Task: estimate the r2SCAN result for Ir (T = 600 K).
Answer: 50% thermal conductivity accumulation frequency 118 cm-1 and 90% thermal conductivity accumulation frequency 151 cm-1

Task: estimate the r2SCAN result for Ti3O3N2 (space group Cmcm) (T = 300 K).
Answer: 50% thermal conductivity accumulation frequency 79 cm-1 and 90% thermal conductivity accumulation frequency 252 cm-1

Task: estimate the r2SCAN result for Nb2Pd3Se8 (space group Pbam) (at 600 K).
Answer: 50% thermal conductivity accumulation frequency 39 cm-1 and 90% thermal conductivity accumulation frequency 98 cm-1

Q: What does r2SCAN give for barium zinc indium oxide (Ba3Zn5In2O11) (space group F-43m) (T = 600 K)?
A: The 50% thermal conductivity accumulation frequency is 43 cm-1 and the 90% thermal conductivity accumulation frequency is 91 cm-1.

Q: What does r2SCAN give for CaB2C6 (space group Fmm2) (T = 600 K)?
A: The 50% thermal conductivity accumulation frequency is 585 cm-1 and the 90% thermal conductivity accumulation frequency is 980 cm-1.

Task: estimate the r2SCAN+rVV10 result for Ba2Bi2O2Te3 (space group C2/m) (at 600 K).
Answer: 50% thermal conductivity accumulation frequency 35 cm-1 and 90% thermal conductivity accumulation frequency 131 cm-1

Task: estimate the r2SCAN+U result for CaCoSi2O6 pyroxene (T = 300 K).
Answer: 50% thermal conductivity accumulation frequency 87 cm-1 and 90% thermal conductivity accumulation frequency 279 cm-1

Q: What does r2SCAN give for Yb4OCl6 (space group P6_3mc) (T = 300 K)?
A: The 50% thermal conductivity accumulation frequency is 22 cm-1 and the 90% thermal conductivity accumulation frequency is 158 cm-1.

Task: estimate the r2SCAN result for samarium uranium sulfide (Sm2US5) (space group Pnma) (T = 300 K).
Answer: 50% thermal conductivity accumulation frequency 39 cm-1 and 90% thermal conductivity accumulation frequency 99 cm-1

Q: What does r2SCAN give for copper scandium indium oxide (Cu2ScInO4) (space group P-3m1) (T = 300 K)?
A: The 50% thermal conductivity accumulation frequency is 59 cm-1 and the 90% thermal conductivity accumulation frequency is 173 cm-1.

Q: What does r2SCAN give for Y(CN2)F (space group P2_1/m) (T = 300 K)?
A: The 50% thermal conductivity accumulation frequency is 78 cm-1 and the 90% thermal conductivity accumulation frequency is 210 cm-1.

Q: What does r2SCAN+rVV10 give for SrYCuTe2Se (space group Cmcm) (T = 300 K)?
A: The 50% thermal conductivity accumulation frequency is 41 cm-1 and the 90% thermal conductivity accumulation frequency is 112 cm-1.